[r2SCAN+rVV10] SnTe3 (P4/mmm, No. 123), (114) surface: WF = 4.70 eV